crystal  symmetry  case  theory  net magnetic moment [μB per atom]
Gd2W2O9  Pbcn  -  r2SCAN meta-GGA  0.00
VPtTe4  P2/m  on the lattice of TaPtTe4  r2SCAN+rVV10  0.29
FeAgZn2  P4/mmm  -  r2SCAN meta-GGA  0.00
HfPtSi  Pnma  -  r2SCAN meta-GGA  0.00